[DFT (PBEsol)] FeTi2LaO6 [R3], neutral iron-on-lanthanum antisite defect, 40-atom supercell, referenced to the pure elements: formation energy = 5.51 eV
[r2SCAN meta-GGA] Al3Au2RhZr3 [P-62m]: states at the Fermi level per eV per atom of its element (Zr 4d) = 0.78, states at the Fermi level per eV per atom of its element (Rh 4d) = 0.28, states at the Fermi level per eV per atom of its element (Au 5d) = 0.12, states at the Fermi level per eV per atom of its element (Al 3p) = 0.26
[r2SCAN meta-GGA] Rh4ZrHf2Si4 [Immm]: formation energy = -1.08 eV/atom
[HSE06 hybrid DFT] Fe2CsS3 [Cmcm], XPS Cs 3d5/2 signal: binding energy from the valence band top = 719.01 eV
[r2SCAN+rVV10] PtCoO2(0001) (R-3m) on Al2O3(0001) (R-3c) (remark: this method failed a lab check: work of separation): work of separation = 2.26 J/m²
[HSE06 with spin–orbit coupling] interface of In0.25Ga0.75As0.75Sb0.25 with Al0.75Ga0.25As0.375Sb0.625, coherently strained to (001)-oriented InP: electron barrier from the first layer into the second = 0.784 eV, hole barrier from the first layer into the second = 0.0912 eV, calculated first layer's gap = 0.534 eV, calculated second layer's gap = 1.41 eV
[DFT-LDA] BiIrZr [F-43m]: lowest optical phonon at the zone centre (negative if imaginary) = 152.9 cm⁻¹
[r2SCAN with spin–orbit coupling] hafnium triselenide [P21/m], mobile electrons (remark: The undoped crystal's own electrons and holes change the coefficient by 10 μV/K or more up to 10¹⁹ per cm³ at 600 K and up to 10²⁰ at 900 K, and the second set's often at heavier doping and lower temperature too. Those values hang on the gap, and on giving electrons and holes the same relaxation time. r2SCAN usually makes a gap too narrow. HSE06 gives these bands a gap of 0.79 eV): highest power factor over relaxation time (300 K) = 29 ×10¹⁰ W/(m K² s), highest power factor over relaxation time (600 K) = 69 ×10¹⁰ W/(m K² s), highest power factor over relaxation time (900 K) = 120 ×10¹⁰ W/(m K² s)